Calculated properties

ThMgZn4 [P6/mmm]
functional: r2SCAN
electrons per atom (filled shells, Th 6d): 3.9
band centre from the Fermi level (filled shells, Th 6d): -1.75 eV
electrons per atom (filled shells, Th 5f): 0.4
band centre from the Fermi level (filled shells, Th 5f): -1.34 eV
electrons per atom (filled shells, Zn 3d): 10
band centre from the Fermi level (filled shells, Zn 3d): -7.34 eV